Computed values

- CrSiAsO (Pmc21): r2SCAN vibrational entropy (50 K) 6.4 J/(mol K), vibrational entropy (100 K) 25.6 J/(mol K), vibrational entropy (200 K) 64.4 J/(mol K), vibrational entropy (298 K) 94.8 J/(mol K), vibrational entropy (600 K) 156.8 J/(mol K), vibrational entropy (1000 K) 206.0 J/(mol K)
- HfZrNiSi3 (Amm2): PBEsol+DMFT electronic heat capacity coefficient γ 9.972 mJ/(mol K²)